(10-1) CrFe3C2O4F12 surface (No. 8) by r2SCAN+rVV10 (remark: may be polar) → surface energy 0.6 J/m²
Mn2Fe5Al (I4/mmm), (100) surface, 9.7 Å film by PBEsol → surface energy 2.9 J/m²
(213) PrPS4 surface (No. 142), terminated by S (out of PS), with 2 S (out of Pr2S2), S (out of 3 S), 2 S (out of 3 S), 2 Pr (out of Pr2S2), P (out of PS) and P3S3 beneath by r2SCAN → surface energy 0.3 J/m²
(100) LaSrAsS surface (No. 216) by r2SCAN → surface energy 0.5 J/m²
(10-10) ZnBa3Sb2O9 surface (No. 194) by r2SCAN → surface energy 0.8 J/m²
(101) TiCu4Se4 surface (No. 121), terminated by half a layer of Cu, with Se, Cu, Se and CuTi beneath by r2SCAN → surface energy 0.6 J/m²
(11-1) Na3InZrSiO12P2 surface (No. 9) by r2SCAN → surface energy 0.7 J/m²
(010) ZnHg4CdS6 surface (No. 8), 18.4 Å thick layer by PBEsol → surface energy 0.3 J/m²
(102) Nb3InO9 surface (No. 4) by PBEsol → surface energy 0.7 J/m²
(101) Cu5Pd5Sm2 surface (No. 47) by r2SCAN → surface energy 1.6 J/m²
MnCo3 (Fm-3m), (111) surface by r2SCAN → surface energy 2.4 J/m²
(11-20) Zn6Au4Sr surface (No. 187) by r2SCAN → surface energy 0.9 J/m²
(11-20) Ca2NBr surface (No. 166), 3.7 Å thick layer by r2SCAN → surface energy 0.7 J/m²
(0001) Al4NiBeO8 surface (No. 166) by r2SCAN+U → surface energy 2.9 J/m²
(100) Rh3Co3Nb2 surface (No. 229) by r2SCAN → surface energy 2.6 J/m²
(20-23) AlFe3Zr2 surface (No. 194) by r2SCAN → surface energy 2.3 J/m²